First-principles data

[r2SCAN with HSE06 band edges] BaMg5As4 in P-3m1, La_Ba center: ε(+1/0) − E_v = 1.37 eV, E_c − ε(+1/0) = 0.02 eV
[HSE06] La3Cu3Bi4 in I-43d, Mg_Cu center: ε(+1/0) − E_v = 0.54 eV, E_c − ε(+1/0) = 0.00 eV
[r2SCAN with HSE06 band edges] monoclinic WO3 in P21/c, W vacancy, site 4e at 0.47 0.53 0.72: ε(-1/-2) − E_v = 1.88 eV, E_c − ε(-1/-2) = 1.02 eV, ε(-2/-6) − E_v = 2.11 eV, E_c − ε(-2/-6) = 0.79 eV
[HSE06] Ag3PS4 in Pmn21, Cl on S's site, site 4b at 0.22 0.66 0.57: ε(+1/-1) − E_v = 1.30 eV, E_c − ε(+1/-1) = 0.94 eV
[r2SCAN] Si2N2O (disilicon dinitride oxide) in Cmc2_1, H_i-P_Si associate: ε(0/-2) − E_v = 4.54 eV
[PBE0] HfZrO4 in Pc, vacancy of Hf next to a vacancy of O, an ordered alloy: ε(-2/-3) − E_v = 5.39 eV
[r2SCAN] hexagonal lanthanum oxide in P-3m1, V_O-Sr_La associate: ε(+1/0) − E_v = 3.17 eV, ε(0/-1) − E_v = 3.69 eV, ε(-1/-3) − E_v = 4.32 eV
[r2SCAN with HSE06 band edges] Ag3P11 in Cm, O_P center, at (0.81, 0, 0.04), Wyckoff 2a: ε(+1/-1) − E_v = 0.76 eV, E_c − ε(+1/-1) = 0.69 eV
[r2SCAN+rVV10 with HSE06 band edges] Cd2GeSiAs4 in I-4, In_Cd center, at (0, 0, 0), Wyckoff 2a: ε(+1/0) − E_v = 1.00 eV, E_c − ε(+1/0) = 0.01 eV
[r2SCAN with HSE06 band edges] Bi2Ti2O7 (bismuth pyrotitanate) in C2/m, H_i center: ε(+1/-1) − E_v = 2.89 eV, E_c − ε(+1/-1) = 0.97 eV
[HSE06] MgCd3O4 in P-43m, Cl on O's site: ε(+1/0) − E_v = 1.80 eV, E_c − ε(+1/0) = 0.03 eV
[HSE06] AlN (aluminum nitride), Si_Al-Hf_Al associate (remark: the host may rearrange around Hf_Al–Si_Al(-2)): ε(-1/-2) − E_v = 5.41 eV, E_c − ε(-1/-2) = 0.19 eV